DFT results

Sr6Ca2La (P-1)
functional: r²SCAN
logarithmic derivative of the magnetic moment with respect to volume: -0.51
bulk modulus B: 14.1 GPa

rhombohedral MnNa<sub>2</sub>GeF<sub>6</sub> (R3)
functional: r2SCAN+U
logarithmic derivative of the magnetic moment with respect to volume: 0.00
bulk modulus B: 47.1 GPa

Mn1 Ni1 Sc1 Si2 (I-4m2)
functional: r²SCAN
logarithmic derivative of the magnetic moment with respect to volume: 1.21
bulk modulus B: 125 GPa

monoclinic FeMn<sub>3</sub>B<sub>4</sub> (Pm)
functional: r²SCAN
logarithmic derivative of the magnetic moment with respect to volume: 1.61
bulk modulus B: 228 GPa

monoclinic RuCu<sub>2</sub>Ba<sub>2</sub>O<sub>6</sub> (C2/m)
functional: r²SCAN
logarithmic derivative of the magnetic moment with respect to volume: 0.62
bulk modulus B: 104 GPa

trigonal IrPdTeO<sub>6</sub> (P-31c)
functional: r²SCAN
logarithmic derivative of the magnetic moment with respect to volume: 1.92
bulk modulus B: 122 GPa

rhombohedral Nb<sub>2</sub>TiTe<sub>4</sub>Se<sub>2</sub> (R3m)
functional: r2SCAN+rVV10
logarithmic derivative of the magnetic moment with respect to volume: 1.12
bulk modulus B: 31.7 GPa

tetragonal CuFe<sub>8</sub> (I4/mmm)
functional: r²SCAN
logarithmic derivative of the magnetic moment with respect to volume: 0.49
bulk modulus B: 176 GPa